formula & space group & method & effective hole mass for density of states calculations [mₑ] & effective density of states in the valence band at 300 K [cm⁻³] & energy separation between the two highest valence bands [eV] \\
\hline
PdSeO$_{3}$ (palladium selenite) & C2/m & r²SCAN+rVV10 & 4.7 & 2.6e+20 & 0.50 \\